Simulation summary

rubidium lithium tin chloride (RbLiSnCl4) (#11) / r2SCAN+rVV10 / m*h (6° off [101]): 1.6 m_e / hole effective mass along [010]: 3.8 m_e / m*h (13° off [10−1]): 7.6 m_e